First-principles data

* orthorhombic PdSi(011)/cubic GaP(100) interface: r2SCAN+rVV10 with HSE06 band edges (remark: this method failed a lab check: a barrier's change between two metals on one substrate) Schottky barrier height for electrons 1.20 eV, Schottky barrier height for holes 1.01 eV
* interface between CoIn₃ and GaN(101̄0): r2SCAN with HSE06 band edges (remark: this method failed its lab check) Schottky barrier height for electrons 1.07 eV, Schottky barrier height for holes 2.08 eV
* interface between V₃Si and Si(111), with Al segregation: r2SCAN with HSE06 band edges (remark: this method failed its lab check) Schottky barrier height for electrons 0.32 eV, Schottky barrier height for holes 0.80 eV
* I4/mmm TiAl3(112) on P-1 HfZrO4(001) [baddeleyite (001)]: r2SCAN+rVV10 with HSE06 band edges (remark: this method failed a lab check: a barrier's change between two metals on one substrate) Schottky barrier height for electrons 1.11 eV, Schottky barrier height for holes 4.26 eV
* cubic ZrC(100)/cubic GaSb(110) interface: r2SCAN+rVV10 with HSE06 band edges (remark: this method failed a lab check: a barrier's change between two metals on one substrate) Schottky barrier height for electrons 0.49 eV, Schottky barrier height for holes 0.13 eV
* SnSe₂ monolayer/Cu(110): r2SCAN+rVV10 with HSE06 band edges (remark: the sheet didn't stay whole; this method failed a lab check: a barrier's change between two contacts, against spectra) Schottky barrier height for electrons 0.267 eV, Schottky barrier height for holes 1.17 eV
* trigonal Ta₂C(0001)/trigonal La₂O₃(0001) interface: r2SCAN+rVV10 with HSE06 band edges (remark: this method failed a lab check: a barrier's change between two metals on one substrate) Schottky barrier height for electrons 0.734 eV, Schottky barrier height for holes 4.54 eV
* ZrNCl monolayer/Nb₂CS₂: r2SCAN+rVV10 with HSE06 band edges (remark: this method failed a lab check: a barrier's change between two contacts, against spectra) Schottky barrier height for electrons 1.06 eV, Schottky barrier height for holes 1.82 eV
* orthorhombic CaAg(010)/cubic ZrO₂(111) interface: r2SCAN+rVV10 with HSE06 band edges (remark: this method failed a lab check: a barrier's change between two metals on one substrate) Schottky barrier height for electrons 0.27 eV, Schottky barrier height for holes 4.73 eV
* interface between Pd₂Si and CdTe(110): r2SCAN with HSE06 band edges (remark: this method failed a lab check: a barrier's change between two contacts on one III–V crystal; this method failed a lab check: a barrier's change between two nitrides or other such compounds on Si or Ge) Schottky barrier height for electrons 0.285 eV, Schottky barrier height for holes 0.958 eV
* Zr5Ge3 on AlN(000-1): r2SCAN with HSE06 band edges (remark: this method failed its lab check) Schottky barrier height for electrons 2.49 eV, Schottky barrier height for holes 3.12 eV
* Be in place of Ga at the interface of Pt(001) on GaAs(001), 1.56×10¹⁴ per cm²: DFT-HSE06 (remark: a nearly equal site gives another shift; a lone dopant may differ; an idealized interface; the same calculation in r2SCAN failed its lab check on Si and Ge) Schottky barrier height for electrons 0.77 eV, φ_B,p 0.58 eV
* interface between Yb and ZnSe(110): r2SCAN with HSE06 band edges (remark: this method failed a lab check: a barrier's change between two contacts on one III–V crystal; this method failed a lab check: a barrier's change between two nitrides or other such compounds on Si or Ge) Schottky barrier height for electrons 0.304 eV, Schottky barrier height for holes 1.99 eV
* hexagonal C(0001)/trigonal AlPO₄(0001) interface: r2SCAN+rVV10 with HSE06 band edges (remark: this method failed a lab check: a barrier's change between two metals on one substrate) Schottky barrier height for electrons 1.19 eV, Schottky barrier height for holes 6.65 eV
* P-3m1 Ag2F(01-11) on I-42d AgGaSe2(101): r2SCAN+rVV10 with HSE06 band edges (remark: this method failed a lab check: a barrier's change between two metals on one substrate) Schottky barrier height for electrons 0.37 eV, Schottky barrier height for holes 1.02 eV
* hexagonal Ho(0001)/SiO₂(101) [P4₁2₁2] interface: r2SCAN+rVV10 with HSE06 band edges (remark: this method failed a lab check: a barrier's change between two metals on one substrate; 4f levels left out) Schottky barrier height for electrons 1.65 eV, Schottky barrier height for holes 5.90 eV